Calculated properties

Q: What does DFT-PBEsol give for Pt6MnTa [P4/mmm]?
A: The density of states N(E) averaged over approximately E_F ± 0.2 eV is 0.501 states/eV per atom, the spin polarisation of the electronic states near the Fermi level is 21.69 %, the maximum local spin moment is 3.937 μ_B, the local orbital moment on the most magnetic species is 0.031 μ_B, the Voigt–Reuss–Hill shear modulus is 114.9 GPa and the Young's modulus (Voigt–Reuss–Hill average) is 301.5 GPa.

Task: estimate the DFT-PBEsol result for SnGeO4 [Cmmm].
Answer: formation energy from the elements -1.74 eV per atom

Task: estimate the DFT-r2SCAN result for Mg6GaGe2 [Immm].
Answer: shear modulus G 39.2 GPa, Young's modulus E 94.0 GPa, negative ratio of transverse to axial strain 0.20, density ρ 3.05 g/cm3, bulk modulus −V(∂P/∂V) 51.9 GPa and elastic anisotropy (universal index) 0.01

Task: estimate the DFT-r2SCAN result for Cu7Cr [Fm-3m].
Answer: interband part of Im ε(ω) at a photon energy of 0.5 eV 68, interband part of Im ε(ω) at a photon energy of 0.75 eV 50, interband part of Im ε(ω) at a photon energy of 1 eV 61, interband part of Im ε(ω) at a photon energy of 1.25 eV 33, interband part of Im ε(ω) at a photon energy of 1.5 eV 24 and interband part of Im ε(ω) at a photon energy of 2 eV 17

Q: What does DFT-PBEsol give for WSe3 [P4/mbm]?
A: The density ρ is 4.945 g/cm3, the mean NN distance is 2.297 Å, the lattice parameter a is 11.97 Å, the unit cell dimension c is 3.943 Å and the mean radius of the first coordination shell around the selenium site is 2.842 Å.

Q: What does DFT-r2SCAN give for In5La [Immm]?
A: The density ρ is 7.38 g/cm3, the decomposition energy (negative if stable) is 18 meV/atom, the cohesive energy of the solid is 3.04 eV per atom and the DOS(E_F) is 0.44 per eV per atom.

Q: What does PET-OMat-S (machine-learned potential) give for ZnBeGe2N4 [I-4]?
A: The second-order elastic constant C44 is 155.1 GPa, the Poisson's ratio ν_H in the Hill approximation is 0.228, the longitudinal wave speed c_L in a polycrystal is 7.738 km/s, the transverse wave speed c_T in a polycrystalline solid is 4.591 km/s and the θ_D from elastic constants is 690.6 K.

Task: estimate the DFT-r2SCAN result for SnGa2F8 [P-3m1].
Answer: shear modulus G 16.6 GPa, Young's modulus E 46.3 GPa, negative ratio of transverse to axial strain 0.39, density ρ 4.33 g/cm3, bulk modulus −V(∂P/∂V) 69.2 GPa and elastic anisotropy (universal index) 9.1

Task: estimate the r2SCAN+rVV10 result for C15H12AgF3N4O3S [P-1].
Answer: mean Bader effective charge Q_B of F -0.68 e

Task: estimate the DFT-r2SCAN result for Zn3Hg3Mg2S8 [P3m1] (remark: without LO-TO splitting).
Answer: highest-frequency Γ mode without LO–TO splitting 398 cm-1

Task: estimate the DFT-r2SCAN result for InPd4Sr2Ge3 [P-4m2].
Answer: L* (CIELAB colour) 86, a* value -4, b* (CIELAB color) 17 and C* 17

Task: estimate the DFT-PBEsol result for CoTe5 [P2/m].
Answer: lowest q = 0 optical phonon frequency ν_opt (minus sign if imaginary) -63.40 cm-1